Within DFT-r2SCAN, tetragonal Sc2AsO2 (space group I4/mmm, #139) is found to have a Fermi-level density of states of 0.13 per eV per atom.

Within DFT-r2SCAN, rhombohedral Ca3Cu2Ga7 (space group R-3m, #166) is found to have a volume of 18 Å3/atom.

Within MACE-MPA-0 (machine-learned potential), CoNi3Si8 (space group Pm-3m) (-0.75% uniaxial strain along [110]) is found to have a strain-induced change in total energy of 0.399 meV atom⁻¹ and an axial stress under uniaxial loading (tensile positive) of -1.287 GPa.

Within MACE-MPA-0 (machine-learned potential), triclinic MnPd4Ni (space group P-1, #2) is found to have a formation energy per atom of -0.1 eV atom⁻¹.

The Mössbauer hyperfine parameters of 119Sn in monoclinic Ba2Pt2GaSn3 (space group Cm, #8) was studied in DFT-r2SCAN, where its average isomer shift relative to CaSnO3 or SnO2 equals 2.01 mm/s.

monoclinic Rb2PbIn2O6 (space group C2/m, #12) was studied in DFT-r2SCAN, where its mean Bader atomic volume of rubidium equals 24.3 Å3, its mean Bader atomic volume of lead equals 14.4 Å3, its mean Bader atomic volume of indium equals 12.3 Å3 and its mean Bader atomic volume of oxygen equals 15.6 Å3.

Within r2SCAN+U, monoclinic KPbPu2Cl8 (space group P2/m, #10) is found to have a mean Bader atomic volume of potassium of 21.1 Å3, a mean Bader atomic volume of lead of 24.8 Å3, a mean Bader atomic volume of plutonium of 23.0 Å3 and a mean Bader atomic volume of chlorine of 36.1 Å3.

orthorhombic Nb3W3Mo2 (space group Cmm2, #35) was studied in MACE-MPA-0 (machine-learned potential) (remark: without LO-TO splitting), where its top zone-centre optical mode equals 230 cm-1.